Calculated properties

r²SCAN+rVV10 gives AgHg2BSe4 [No. 82] a volume of 24 Å³/atom.
r²SCAN+rVV10 gives Na3Pr2SmSe6 [No. 12] a volume of 27 Å³/atom.